| formula | space group | functional | result |
|---|---|---|---|
| rhombohedral barium diazide | R-3m | HSE | cell volume V (hexagonal axes, 21 atoms) 387.0 Å³ |
| triclinic RbSb2Cl7 | P-1 | r²SCAN+rVV10 | unit cell volume (20 atoms) 592.2 Å³ |